Computed values

| Crystal | Space group | Functional | Result |
|---|---|---|---|
| Sm2(CN2)3 | C2/m | optB86b-vdW | volume 13 A^3/atom |
| InGaS₃ (indium gallium sulfide) | No. 12 | r²SCAN+rVV10 | E_hull 97 meV/atom; cohesive energy per atom 3.69 eV per atom; crystal density 4.03 g/cm³ |
| R-3m TlBiTe2(10-14) on Fd-3m Ge(100) | - | r²SCAN+rVV10 | work of separation 0.951 J m⁻²; shortest nearest-neighbour distance across the interface 2.65 angstrom; interface dipole potential step ΔV 0.0495 eV |
| HfTi2Cr | Immm | DFT-HSE06 | lowest zone-center optical phonon frequency (negative if imaginary) 88.98 cm⁻¹ |